Simulation summary

Formula & Space group & Method & ρ$_{ph}$(300 K) along the best-conducting direction (r2SCAN) [μΩ·cm] \\
\hline
Hf-Pd compound HfPd$_{5}$ & Cmmm & r2SCAN meta-GGA & 5.71 \\